Calculated properties

olivine-type Mg2SnS4, magnesium vacancy defect, 4c site at fractional coordinates (0.23, 0.25, 0.5), growth optimized for forming this defect by r2SCAN with HSE06 band edges (remark: further charges may be stable) -> formation energy with the Fermi level at midgap 1.60 eV
CdSnAsP in I2_12_12_1, arsenic vacancy defect, growth conditions most conducive to defect formation by r2SCAN+rVV10 with HSE06 band edges -> formation energy with the Fermi level at midgap 1.40 eV
AgTaO3 in R-3c, nitrogen at the oxygen position, chemical potential limit: equilibrium with host decomposition phases by r2SCAN with HSE06 band edges (remark: further charges may be stable) -> formation energy with the Fermi level at midgap 4.97 eV
Ti2RhIrAs2 in Pm, germanium at the arsenic position, Wyckoff site 1b, x = 0.62, y = 0.5, z = 0.38, growth conditions minimizing the defect formation energy by r2SCAN with HSE06 band edges -> formation energy with the Fermi level at midgap -0.51 eV
wurtzite ZnTe, zinc self-interstitial, growth conditions most conducive to defect formation by r2SCAN+rVV10 with HSE06 band edges -> formation energy with the Fermi level at midgap 2.11 eV
chalcopyrite ZnSnN2, nickel at the tin position, chemical potential limit: equilibrium with host decomposition phases by r2SCAN with HSE06 band edges -> formation energy with the Fermi level at midgap 3.82 eV
CoAsS in Pmn21, Co vacancy, in the growth that favours it most by r2SCAN with HSE06 band edges (remark: further charges may be stable) -> formation energy with the Fermi level at midgap 1.92 eV
baddeleyite (ZrO2), lithium at an interstitial site, growth conditions most conducive to defect formation by r2SCAN with HSE06 band edges (remark: further charges may be stable) -> formation energy with the Fermi level at midgap -0.67 eV
pyrite-type PtAs2, tin at the arsenic position, growth conditions most conducive to defect formation by r2SCAN with HSE06 band edges -> formation energy with the Fermi level at midgap 0.72 eV
MgHgCd2Se4 in I-42m, iron at the magnesium position, growth conditions most conducive to defect formation by r2SCAN+rVV10 with HSE06 band edges -> formation energy with the Fermi level at midgap 0.10 eV
rutile SnO2, silicon at the tin position, growth conditions most conducive to defect formation by r2SCAN with HSE06 band edges -> formation energy with the Fermi level at midgap 1.72 eV
LiNb6Cl19 in Pmma, Cl vacancy, site 2f at 0.25 0.5 0.58, in the growth that favours it most by r2SCAN+rVV10 with HSE06 band edges (remark: further charges may be stable) -> formation energy with the Fermi level at midgap 1.96 eV
Zn3In2Se6 in R3, indium on the zinc site, growth conditions most conducive to defect formation by r2SCAN+rVV10 with HSE06 band edges -> formation energy with the Fermi level at midgap -0.22 eV
BeCdSi2P4 in I-4, aluminum at the beryllium position, growth conditions most conducive to defect formation by r2SCAN with HSE06 band edges -> formation energy with the Fermi level at midgap -0.16 eV
monazite-type BiPO4, carbon at the oxygen position, at (0.35, 0.6, 0.04), Wyckoff 4e, for the growth condition that minimizes the defect's E_f by r2SCAN with HSE06 band edges (remark: further charges may be stable) -> formation energy with the Fermi level at midgap 4.12 eV
orthorhombic LaGaO3, silicon at the gallium position, growth conditions most conducive to defect formation by r2SCAN with HSE06 band edges (remark: further charges may be stable) -> formation energy with the Fermi level at midgap 0.46 eV